Simulation summary

monoclinic PuCsCl6 in C2/m was studied in r2SCAN+rVV10, where its magnetic moment per atom equals 0.00 μ_B/atom.

Within r²SCAN, Cu2AsO4 in I41/amd is found to have a magnetic moment per atom of 0.14 μ_B/atom.

trigonal VPbKBr6 in P-31c was studied in r2SCAN+U+rVV10, where its magnetic moment per atom equals 0.22 μ_B/atom.

tetragonal NiFeZrSc in P4mm was studied in r²SCAN, where its magnetic moment per atom equals 0.19 μ_B/atom.

CaCo2As2 in I4/mmm was studied in r2SCAN+rVV10, where its magnetic moment per atom equals 0.33 μ_B/atom.

triclinic Sr2BaGe3O9 in P-1 was studied in r²SCAN, where its magnetic moment per atom equals 0.00 μ_B/atom.

Sc2InS in R-3m was studied in r2SCAN+rVV10, where its magnetic moment per atom equals 0.00 μ_B/atom.

triclinic AlAu3V in P-1 was studied in r²SCAN, where its magnetic moment per atom equals 0.00 μ_B/atom.